DFT results

Q: What does DFT-HSE06 give for a (110)-oriented MnFe$_{2}$CoNi$_{2}$ surface [P4mm] (3.5 Å thick)?
A: The net magnetic moment μ is 2.38 μB/atom.

Task: estimate the MS-PBEl result for Mn$_{3}$Bi [Cmcm].
Answer: net magnetic moment μ 2.98 μB/atom

Q: What does r2SCAN+rVV10 give for PuHCl6 [C2/c]?
A: The net magnetic moment μ is 0.38 μB/atom.

Q: What does r2SCAN+rVV10 give for FeNi$_{2}$Te$_{3}$ [R$\bar{3}$c]?
A: The net magnetic moment μ is 0.40 μB/atom.

Q: What does r2SCAN+rVV10 give for Sr$_{2}$LaUS$_{6}$ [P2$_{1}$/c]?
A: The net magnetic moment μ is 0.00 μB/atom.

Task: estimate the DFT-PBEsol result for Mg$_{2}$VO$_{3}$ [Immm] (-1% axial strain in the [010] direction).
Answer: net magnetic moment μ 0.00 μB/atom

Q: What does DFT-r2SCAN give for SrSn2 [P-3m1]?
A: The net magnetic moment μ is 0.00 μB/atom.

Task: estimate the DFT-r2SCAN result for NbCoB [Pnma].
Answer: net magnetic moment μ 0.12 μB/atom

Q: What does r2SCAN+U give for Na$_{2}$LiNpI$_{6}$ [R3]?
A: The net magnetic moment μ is 0.40 μB/atom.

Task: estimate the DFT-HSE06 result for Ba$_{3}$Lu$_{2}$O$_{6}$ [I4/mmm].
Answer: net magnetic moment μ 0.00 μB/atom

Q: What does DFT-PBEsol give for Mn$_{2}$AgAl$_{3}$ [P4/mmm]?
A: The net magnetic moment μ is 0.69 μB/atom.

Task: estimate the DFT-PBEsol result for TlCdCrCl$_{6}$ [P312].
Answer: net magnetic moment μ 0.33 μB/atom

Q: What does r2SCAN+rVV10 give for Sc$_{11}$Nb$_{3}$O$_{24}$ [P1]?
A: The net magnetic moment μ is 0.00 μB/atom.

Task: estimate the DFT-HSE06 result for NbWTiO$_{9}$ [P3m1] (at the lattice parameters of NbWIrO$_{9}$).
Answer: net magnetic moment μ 0.25 μB/atom

Task: estimate the DFT-r2SCAN result for VRh$_{6}$Ge [P4/mmm].
Answer: net magnetic moment μ 0.00 μB/atom

Task: estimate the DFT-r2SCAN result for LaRu4P12 [Im-3].
Answer: net magnetic moment μ 0.00 μB/atom

Task: estimate the r2SCAN+rVV10 result for OsO$_{2}$Br$_{2}$ [I4/mmm].
Answer: net magnetic moment μ 0.00 μB/atom

Task: estimate the AM05 result for a (101) film of MnFe2Al3 (about 8 Å thick ({310} on the underlying cubic axes), with Ga for the outermost Al).
Answer: net magnetic moment μ 0.75 μB/atom

Q: What does r2SCAN+rVV10 give for chalcopyrite AgInTe$_{2}$?
A: The net magnetic moment μ is 0.00 μB/atom.

Q: What does DFT-r2SCAN give for FeCoGeSi [P2$_{1}$]?
A: The net magnetic moment μ is 0.34 μB/atom.

Q: What does r2SCANh give for CaBe$_{8}$Cd$_{7}$Ge$_{16}$P$_{32}$ [I$\bar{4}$]?
A: The net magnetic moment μ is 0.00 μB/atom.

Task: estimate the r2SCAN+U result for Rb2CoF6 [Fm-3m].
Answer: net magnetic moment μ 0.11 μB/atom

Task: estimate the r2SCAN+rVV10 result for NdNiSnH [Pnma] (remark: 4f moments left out; the magnetic order is undecided).
Answer: net magnetic moment μ 0.04 μB/atom

Q: What does DFT-r2SCAN give for V$_{2}$MoAl [P4$_{2}$/mmc]?
A: The net magnetic moment μ is 0.23 μB/atom.